{"compound": "KBaHgSb", "space_group": "P-43m", "method": "r2SCAN", "volume of the conventional unit cell (16 atoms) [Å³]": 583.8}
{"compound": "NaSnP", "space_group": "P6_3mc", "method": "r2SCAN+D3(BJ)", "volume of the conventional unit cell (Z = 2) [Å³]": 149.4}
{"compound": "Mg4Sc4ZnCu", "space_group": "Cmmm", "method": "HSE06", "volume of the conventional unit cell [Å³]": 424.6, "number of atoms in the cell": 20}
{"compound": "TiHfCN", "space_group": "P4/mmm", "method": "PBEsol", "volume of the conventional unit cell [Å³]": 43.08, "number of atoms in the cell": 4}